Calculated properties

trigonal Ge6O (space group P-31m, trigonal) by rev-vdW-DF2 => volume of the conventional unit cell 124.3 Å³, number of formula units Z 1
TaVWRu (space group P4mm) by MS0 => volume of the conventional unit cell 59.79 Å³, number of formula units Z 1
costibite CoSbS (space group Pmn21) by PET-OMat-S (machine-learned potential) => volume of the conventional unit cell (Z = 2) 103.2 Å³, volume per atom 17.20 Å³
alpha-TiNBr (space group Pmmn, orthorhombic) by vdW-DF-C09 => volume of the conventional unit cell (Z = 2) 107.3 Å³
orthorhombic LaYSc2O6 (space group Pmn2_1, orthorhombic) by MACE-MPA-0 (machine-learned potential) => volume of the conventional unit cell 260.9 Å³, number of formula units Z 2
LaYSbAs (space group R3m) by DFT-r2SCAN => volume of the conventional unit cell (hexagonal axes, 12 atoms) 357.2 Å³
orthorhombic Ti6Nb3NiPd2 (space group Cmmm, orthorhombic) by HSEsol => volume of the conventional unit cell 374.4 Å³, number of formula units Z 2, volume per atom 15.60 Å³
Na3MgAsS (space group P21/m) by r²SCAN+rVV10 => volume of the conventional unit cell 255.5 Å³, number of atoms in the cell 12, volume per atom 21.29 Å³
tetragonal Sr2TiSnO6 (space group I4/m, tetragonal) by MS-B86bl => volume of the conventional unit cell 259.3 Å³, number of atoms in the cell 20
rhombohedral VTaC2 (space group R-3m, rhombohedral) by DFT-PBE => volume of the conventional unit cell (hexagonal axes) 121.9 Å³, number of formula units Z 3
rhombohedral CaMn4O8 (space group R-3m, rhombohedral) by SevenNet-0 (machine-learned potential) => volume of the conventional unit cell (hexagonal axes) 525.7 Å³, number of formula units Z 3
orthorhombic CaLaGaPb (space group Amm2, orthorhombic) by DFT-r2SCAN => volume of the conventional unit cell (8 atoms) 241.4 Å³
Au by DFT-r2SCAN => volume of the conventional unit cell (4 atoms) 70.29 Å³
Li2HfO3 (space group Cmmm) by TPSS => volume of the conventional unit cell 126.9 Å³, number of formula units Z 2
orthorhombic TiMo (space group Cmmm, orthorhombic) by DFT (LDA) => volume of the conventional unit cell 60.03 Å³, number of atoms in the cell 4
tetragonal Cu2InAlS4 (space group I-4, tetragonal) by DFT-HSE06 => volume of the conventional unit cell 321.3 Å³, number of formula units Z 2
CsLuO2 (space group I-42d) by DFT-r2SCAN => volume of the conventional unit cell 363.5 Å³, number of formula units Z 4
Ti2Zn3Rh3 (space group Fmmm) by DFT-PBE => volume of the conventional unit cell (Z = 4) 460.1 Å³
Sn6SiS8 (space group F-43m) by rVV10 => volume of the conventional unit cell 1883 Å³, number of atoms in the cell 60, volume per atom 31.38 Å³
orthorhombic Ta2NbAl6 (space group C222, orthorhombic) by DFT-PBEsol => volume of the conventional unit cell (18 atoms) 297.4 Å³, volume per atom 16.52 Å³
trigonal LaSc2NC2 (space group P-3m1, trigonal) by WC => volume of the conventional unit cell (6 atoms) 85.11 Å³
orthorhombic CsZnP (space group Cmcm, orthorhombic) by DFT-HSE06 => volume of the conventional unit cell 541.1 Å³, number of formula units Z 4
orthorhombic SiO2 (space group Fddd, orthorhombic) by SevenNet-0 (machine-learned potential) => volume of the conventional unit cell (48 atoms) 673.8 Å³
Mn2ZrSnO6 (space group R3) by DFT-PBEsol (remark: not the ground state) => volume of the conventional unit cell (hexagonal axes, 30 atoms) 359.6 Å³, volume per atom 11.99 Å³